Simulation summary

With rev-vdW-DF2, we obtain for In6S4Se2Te3 [Cm, monoclinic] a unit cell volume of 817.6 Å³ and a number of atoms in the cell of 30.